Simulation summary

With PET-OMAD-S (machine-learned potential), we obtain for lonsdaleite silicon (+2% biaxial strain in the (11-20) plane) a lowest q = 0 optical phonon frequency ν_opt (minus sign if imaginary) of 99.93 cm^-1.

Calculations on Ag3ReCl2F6 (space group C2/m) with HSE06 hybrid DFT yield a computed VBM–CBM gap of 1.4 eV.

With r2SCAN meta-GGA, we obtain for Sc2RhPt (space group P4/mmm) a bulk modulus K of 151 GPa.

With r2SCAN meta-GGA, we obtain for G-phase Sc6Ni7Al16 a mean Bader atomic volume of scandium of 12.4 Å3, a mean Bader atomic volume of nickel of 25.3 Å3 and a mean Bader atomic volume of aluminum of 11.5 Å3.

Calculations on I2Cl (space group C2) with r2SCAN+rVV10 yield an E_hull of 22 meV atom⁻¹, a cohesive energy (E_coh) of 1.56 eV atom⁻¹, a density of 4.29 g/cc and a ΔHf (incl. SOC) of -0.160 eV atom⁻¹.

Calculations on Li3YU2Te6 (space group C2/m) with r2SCAN+rVV10 yield a ΔHf of -1.2 eV atom⁻¹.

With GGA-PBEsol, we obtain for Hg7S2Te5 (space group R3m) a stiffness matrix element C44 of 11.77 GPa, a VRH Poisson's ratio of 0.363, a polycrystalline longitudinal sound velocity of 2.823 km/s, a vt (polycrystal) of 1.310 km/s and a θD from elastic constants of 138.7 K.

Calculations on Hf2CoIn (space group C2/m) with r2SCAN meta-GGA yield a shear modulus μ of 49.4 GPa, a Young's modulus of 129 GPa, a ν of 0.31, a density of 11.4 g/cc, a bulk modulus B of 113 GPa and a universal anisotropy index A^U of 0.75.

Calculations on Mg3Cu2AgIn3 (space group P-62m) with r2SCAN meta-GGA yield a reflectivity at 450 nm of 82 %, a reflectivity at 550 nm of 80 %, a reflectivity at 633 nm of 76 % and a reflectivity at 650 nm of 75 %.

With r2SCAN meta-GGA, we obtain for PbYAgS3 (space group C2/m) an electron DOS effective mass of 0.34 m_e, a conduction band effective density of states Nc at 300 K of 4.9e+18 per cm³, an energy separation between the two lowest conduction bands of 0.60 eV, an effective mass of a hole (m*h) of 0.78 m_e, an effective hole mass for density of states calculations of 1.6 m_e and an effective valence band density of states (300 K) of 4.9e+19 per cm³.

Calculations on SrRh2O4(011) (space group Pmmn) with r2SCAN meta-GGA yield a surface energy of 1.5 J m⁻².

Calculations on YHf2B6 (space group P6/mmm) with r2SCAN meta-GGA yield a σ_abs/V for a small spherical nanoparticle in water at λ = 400–700 nm of 12 μm²/μm³ and a σ_abs/V for a small spherical nanoparticle in water at λ = 700–1350 nm of 9.5 μm²/μm³.

With r2SCAN meta-GGA, we obtain for YMgSi2 (space group I41/amd) an average imaginary part of the interband relative permittivity (800–2500 nm) of 35.

Calculations on La3Pt2Ge3 (space group Cmcm) with r2SCAN meta-GGA yield a real part of the dielectric function at 633 nm of 3.6 and an Im(ε) at 633 nm of 15.

With r2SCAN meta-GGA, we obtain for ZnBeSe2 (space group I-42d) an atomic volume of 20 Å³/atom.

With GGA-PBEsol, we obtain for fcc copper (+1.5% biaxial strain in the (110) plane, other dimensions held) an electron-phonon mass enhancement parameter λ of 0.128 and an average distance an electron travels between collisions at 300 K of 38.26 nm. Measurements on unstrained Cu (Fm-3m) find an electron–phonon coupling constant of 0.08 (femtosecond pump-probe reflectivity).